DFT results

When GePtU in #44 is calculated with DFT (r2SCAN), the colour parameter L* is 76, the CIELAB red-green coordinate a* is 0.00, the b* value is 1 and the C* value in CIELAB color space is 1.
We ran r²SCAN+U on Cr4FeMgO8 in #8 and found that its absolute difference between majority- and minority-spin VBM energies is 0.96 eV and its onset of opposite-spin states above the bottom of the conduction band is 0.24 eV.
When N2Re in #14 is calculated with DFT (r2SCAN), the density of states at the Fermi level is 0.033 per eV per atom.
When ScAlTe3 in Pmm2 (2 + 2 superlattice) is calculated with DFT (PBEsol), the directionally averaged hole effective mass (harmonic mean) is 0.587 m0.
When I incorporated on the S sublattice (I_{S}) (site 2 of 2) in Pt2S2Te4Zr in #156 (1/8 substitution) is calculated with r²SCAN+rVV10, the substitution energy is 0.4 eV.
We ran r²SCAN+rVV10 on Na2PaS4Sr in #119 and found that its computed minimum vertical gap between the valence and conduction bands is 0.77 eV.
When Fe2Pt5Ni2Si in P4/mmm is calculated with hybrid DFT (HSE06), the net spin moment is 1.0 μB/atom.
We ran hybrid DFT (HSE06) on Ba3BiIrO9Ru in #9 and found that its computed minimum vertical gap between the valence and conduction bands is 1.51 eV.
We ran r²SCAN with HSE06's shift on amorphous Ta0.76Ti0.24O2.38 (remark: a learned potential made the glass) and found that its computed optical band gap Eg from the Tauc plot is 4.319 eV and its n at 633 nm is 2.173.
When the (001) surface of Ba2Ca3Mg2 in Cmmm (ending in half a plane of CaMg2 over Ba2Ca2) is calculated with DFT (r2SCAN), the E_vac − EF is 2.9 eV.
We ran rev-vdW-DF2 on Pt2S4Se2Zr in #156 and found that its formation energy per atom is -0.8 eV per atom.
We ran r²SCAN+rVV10, corrected for spin-orbit coupling on In2O16Rb2Te6 in #2 and found that its formation energy per atom is -1.4 eV per atom.
When holes in K3NaCr2O8 in P-3m1 is calculated with r²SCAN+SOC (remark: The holes are so heavy that they may hop rather than move in bands, which the calculation assumes), the thermopower at 900 K for a doping level of 1e+18 cm⁻³ is 894 uV/K, the thermopower at 900 K for a doping level of 1e+19 cm⁻³ is 695 uV/K, the thermopower at 900 K for a doping level of 1e+20 cm⁻³ is 497 uV/K and the thermopower at 900 K for a doping level of 1e+21 cm⁻³ is 298 uV/K.
When AsLaNi in #194 (constrained to the LaNiSb lattice) is calculated with hybrid DFT (HSE06), the computed band gap Eg is 0.0 eV.
We ran DFT (r2SCAN) on the AgSiY (001) surface in #62 (11.9 Å thick layer) and found that its N(E) within ~0.2 eV of EF is 0.335 states/eV per atom.
When BS4ScSr in #11 is calculated with hybrid DFT (HSE06), the computed band gap Eg is 2.2 eV.
When Al2Cr2O17Si2Sr7Ti4 in #139 (double counting: following, bands: pbesol, kelvin: 600) is calculated with PBEsol+DMFT at 600 K, the DMFT magnetic-ion character of the band-edge states (lesser of the two edge values, 0 if there is no gap or a broad band defines it) is 0.00 %.
We ran r²SCAN+SOC on holes in the valence band of ullmannite-type BiIrTe (remark: The undoped crystal's own electrons and holes change the coefficient by 10 μV/K or more up to 10¹⁸ per cm³ at 600 K and up to 10¹⁹ at 900 K, and the second set's often at heavier doping and lower temperature too. Those values hang on the gap, and on giving electrons and holes the same relaxation time. r2SCAN usually makes a gap too narrow. HSE06 gives these bands a gap of 0.86 eV) and found that its thermopower at 600 K for a doping level of 1e+18 cm⁻³ is 432 uV/K, its thermopower at 600 K for a doping level of 1e+19 cm⁻³ is 414 uV/K, its thermopower at 600 K for a doping level of 1e+20 cm⁻³ is 229 uV/K and its thermopower at 600 K for a doping level of 1e+21 cm⁻³ is 86 uV/K.
When GaInO6Te in #150 is calculated with hybrid DFT (HSE06), the net spin moment is 0.0 μB/atom.
We ran DFT (r2SCAN) on Ca6NZn2 in #225 and found that its bulk modulus K is 33 GPa.
When HfMgN4Zr2 in #10 is calculated with DFT (r2SCAN), the D(EF) with spin-orbit interaction is 0.22 per eV per atom and the cohesive energy per atom with spin-orbit coupling (SOC) is 6.54 eV per atom.
When Br2ErH in #160 is calculated with r²SCAN+rVV10 shifted to the HSE06 gap, the ordinary refractive index at 589 nm is 2.17 and the refractive index nc at 589 nm is 2.09.
When Cd6I3InSb4 in #119 is calculated with r²SCAN+rVV10, the phonon thermal conductivity κph in the direction where it is highest, from the Boltzmann equation with r2SCAN at 300 K is 1.00 W m-1 K-1.
We ran G₀W₀@r²SCAN on InS4Sn2 in #65 and found that its Fermi-level band narrowing in r2SCAN-based single-shot GW is -6 %, its G0W0 occupied bandwidth (r2SCAN starting point) is 9.01 eV and its Fermi-level renormalisation factor Z from single-shot GW on r²SCAN is 0.71.